DFT results

We ran DFT-r2SCAN on the neutral O vacancy (V(O)) in beta-NbBiO₄ (Wyckoff position 2i (0.49, 0.1, 0.32), O-rich limit) and found that its defect formation energy (no ionic relaxation) is 4.53 eV and its ΔM_tot is 0.0 μB.

When SrHOBr [P6₃mc] is calculated with DFT-HSE06, the theoretical band-gap energy is 5.73 eV.

When n-type carriers in ScAuBaSe₃ [P2₁/m] is calculated with r²SCAN+SOC (remark: The undoped crystal's own electrons and holes change the coefficient by 10 μV/K or more up to 10¹⁹ per cm³ at 600 K and up to 10¹⁹ at 900 K, and the second set's often at heavier doping and lower temperature too. Those values hang on the gap, and on giving electrons and holes the same relaxation time. r2SCAN usually makes a gap too narrow. HSE06 gives these bands a gap of 0.87 eV), the peak thermoelectric power factor per relaxation time at 300 K is 5.9 ×10¹⁰ W/(m K² s), the peak thermoelectric power factor per relaxation time at 600 K is 12 ×10¹⁰ W/(m K² s) and the peak thermoelectric power factor per relaxation time at 900 K is 17 ×10¹⁰ W/(m K² s).

We ran DFT-HSE06 on KIrO3 [Pn-3] and found that its theoretical band-gap energy is 0.90 eV.

When SnHf₂ [I4/mmm] (biaxially strained by +3% in the (001) plane) is calculated with DFT-HSE06 (remark: doubtful: the average over energy may be far from the value at the Fermi level itself, and can even change the other way), the N(E) within ~0.2 eV of E_F is 0.317 states/eV per atom.

We ran r²SCAN+rVV10 shifted to the HSE06 gap on C₂₀H₁₄Cl₆Hg₃N₄ [P1̄] and found that its RI (long-wavelength limit) is 1.99, its electronic part of the relative permittivity (ε_el) is 3.96, its refractive index at a wavelength of 589 nm is 2.16, its optical birefringence (λ → ∞) is 0.517, its birefringence (λ = 589 nm) is 0.787 and its energy at which direct absorption first reaches 1 per micrometre is 2.69 eV.

When Pt₃Mo [I4/mmm] is calculated with DFT-r2SCAN, the real permittivity ε′ at 633 nm is 9.6 and the absorptive part ε_2 of the complex permittivity for 633 nm light is 52.

When Co2Zn [I4/mmm] is calculated with DFT-r2SCAN, the Drude plasma energy ħΩ_p is 6.80 eV, the rms band velocity at the Fermi level is 6.25 ×10⁵ m/s, the interconnect figure of merit ρλ is 7.78 ×10⁻¹⁶ Ω m², the minimum plasma energy ħω_p is 6.24 eV, the maximum plasma frequency is 7.06 eV and the resistivity × MFP along the best axis is 6.49 ×10⁻¹⁶ Ω m².